At the DFT (PBEsol) level, Ga6 N5 P1 [P3m1] shows a unit cell volume of 151.3 Å³, a number of atoms in the cell of 12 and a volume per atom of 12.61 Å³.